Calculated properties

Within HSE06, Ta₂NbIr (Fm-3m, #225) is found to have a volume of the conventional unit cell of 264.9 Å³ and a number of atoms in the cell of 16.

Ba₄Te₃ (R-3m, #166) was studied in r2SCAN+rVV10, where its volume of the unit cell (hexagonal axes, 21 atoms) equals 1013 Å³.

KNaPdC2 (P21/m) was studied in r2SCAN, where its unit cell volume equals 207.6 Å³ and its number of formula units Z equals 2.

zincblende gallium antimonide was studied in mBEEF, where its cell volume equals 233.6 Å³ and its number of atoms in the cell equals 8.

Within rev-vdW-DF2, SnV2S5Te (P3m1) is found to have a cell volume (Z = 1) of 178.9 Å³.

Ba₂FeSbSe₅ (Pnma, #62) was studied in r2SCAN+rVV10, where its unit-cell volume (Z = 4) equals 1062 Å³.

Ti₂Ag (I4/mmm, #139) was studied in PBE, where its volume of the conventional unit cell (Z = 2) equals 104.5 Å³.

Within r2SCAN, CrAs (P63/mmc) is found to have a cell volume V of 66.84 Å³, a number of atoms in the cell of 4 and a volume per atom of 16.71 Å³.